Simulation summary

When rock-salt PbTe [Fm$\bar{3}$m] is calculated with r2SCAN, the Fröhlich effective mass for holes is 0.13 m₀ and the Frohlich mass (electron) is 0.16 m₀.
When BaSrTi$_2$O$_6$ [I4mm] is calculated with r2SCAN, the Fröhlich effective mass for holes is 1.7 m₀ and the Frohlich mass (electron) is 0.84 m₀.
We ran r2SCAN on rock-salt ScN [Fm-3m] and found that its Fröhlich effective mass for holes is 0.41 m₀ and its Frohlich mass (electron) is 0.29 m₀.
When MgAl$_2$O$_4$ spinel is calculated with r2SCAN, the Fröhlich effective mass for holes is 8.1 m₀ and the Frohlich mass (electron) is 0.40 m₀.